Simulation summary

formula, space group, theory, energy above the hull (EAH) [meV per atom], crystal binding energy relative to isolated atoms [eV/atom], volumetric mass density [g/cm³], formation enthalpy with spin-orbit coupling [eV/atom]
Ba2Ag3US6, C2/m, r²SCAN+rVV10, 39, 4.54, 5.90, -1.345
chalcopyrite ZnSnN2, -, r2SCAN, 8, 3.66, 6.53, -0.078
AuScOSe, "P2221, orthorhombic", r2SCAN, 104, 5.15, 7.06, -1.937
CoAu3(NH3)6(CN)6·2H2O, P-1, r²SCAN+rVV10, 107, 4.11, 3.42, -0.249